When GeAsPo3 (P2_1/m) is calculated with r2SCAN, the unit cell volume (10 atoms) is 317.5 Å³. We ran r2SCAN on Zn3Zr (P6_3/mmc) and found that its cell volume V is 128.1 Å³ and its number of formula units Z is 2. We ran PET-MAD-S 1.6 (machine-learned potential) on Ir3TiY2 (P4/mmm) and found that its conventional cell volume is 109.2 Å³ and its number of atoms in the cell is 6. When LuAgCs2Br6 (Fm-3m) is calculated with HSE06, the unit cell volume is 1436 Å³ and the number of atoms in the cell is 40. We ran LDA on VAlNaO4 (I-4) and found that its conventional cell volume (14 atoms) is 197.1 Å³. We ran r2SCAN on CdRu3Ta2 (P4/mmm) and found that its cell volume V (Z = 1) is 96.42 Å³ and its volume per atom is 16.07 Å³. We ran PET-OMat-S (machine-learned potential) on Li5Zr2 (R-3m) and found that its unit cell volume (hexagonal axes) is 406.0 Å³, its number of formula units Z is 3 and its volume per atom is 19.33 Å³. When (PH4)Cl·3HF (R3) is calculated with r²SCAN+rVV10, the cell volume (hexagonal axes) is 406.8 Å³, the number of atoms in the cell is 36 and the volume per atom is 11.30 Å³. We ran PBE on HfWN2 (P-6m2) and found that its unit cell volume is 44.19 Å³ and its number of atoms in the cell is 4. We ran r2SCAN on Sc5YN6 (C2/m) and found that its cell volume (Z = 2) is 286.6 Å³. We ran HSEsol on InMg13Te7Se7 (R3) and found that its unit cell volume (hexagonal axes) is 4976 Å³ and its number of formula units Z is 6. When CdBeGe2As4 (I-4) is calculated with r2SCAN, the unit-cell volume (16 atoms) is 359.0 Å³. We ran r2SCAN on Hg3ZnS4 (I-42m) and found that its unit-cell volume is 387.3 Å³, its number of formula units Z is 2 and its volume per atom is 24.21 Å³. When MnTa4 (I4/m) is calculated with HSE06, the conventional cell volume (10 atoms) is 166.5 Å³ and the volume per atom is 16.65 Å³. When wakefieldite-(Nd) (VNdO4) is calculated with r2SCAN, the unit-cell volume is 348.7 Å³ and the number of atoms in the cell is 24. We ran PBEsol on Al2In2P3As (Amm2) and found that its conventional cell volume is 373.9 Å³, its number of formula units Z is 2 and its volume per atom is 23.37 Å³. When PtPdMn2Te8 (C2/m) is calculated with PBEsol, the cell volume V (Z = 2) is 575.0 Å³. We ran r2SCAN on GaInPd2Mg2 (Pmc2_1) and found that its volume of the conventional unit cell is 212.2 Å³ and its number of atoms in the cell is 12. We ran r2SCAN on Cu5Sc (P6/mmm) and found that its cell volume is 82.02 Å³ and its number of formula units Z is 1. We ran PBE on IrB (P-6m2) and found that its unit-cell volume (2 atoms) is 21.80 Å³ and its volume per atom is 10.90 Å³. When GaInO3 (R-3) is calculated with PET-OMat-S (machine-learned potential), the unit cell volume (hexagonal axes, Z = 6) is 348.7 Å³. We ran MACE-MPA-0 (machine-learned potential) on Al8Cu3PtNiCo3 (Pmm2) and found that its unit cell volume is 200.7 Å³ and its number of formula units Z is 1. When RuCo4Si5 (P4/m) is calculated with HISS, the unit cell volume (Z = 1) is 104.3 Å³ and the volume per atom is 10.43 Å³. We ran r2SCAN on WTeO5 (P2_1) and found that its cell volume (Z = 2) is 217.8 Å³. We ran r²SCAN+rVV10 on Bi2Se5 (P-3) and found that its cell volume (21 atoms) is 634.8 Å³. When LiB (R-3m) is calculated with r²SCAN+rVV10, the unit cell volume (hexagonal axes, Z = 6) is 133.2 Å³. When YDy3Se6 (R-3) is calculated with r2SCAN, the unit-cell volume (hexagonal axes, Z = 6) is 1748 Å³. When Ir2S3 (Pbcn) is calculated with PET-OMat (a learned potential that was trained on PBE), at its own relaxed structure and not DFT's, the cell volume V is 321.2 Å³ and the number of atoms in the cell is 20. When BaTaO3 (Pm-3m) is calculated with r2SCAN, the unit cell volume is 68.70 Å³ and the number of atoms in the cell is 5. When Pt2NbS3Se3 (P3m1) is calculated with HSE06+D3(BJ), the cell volume V is 168.8 Å³ and the number of formula units Z is 1. We ran HSE06 on HInO2 (R3m) and found that its cell volume V (hexagonal axes) is 133.6 Å³ and its number of formula units Z is 3. We ran PBE on PbZnRh2Li4 (I-42d) and found that its unit-cell volume is 480.3 Å³ and its number of atoms in the cell is 32.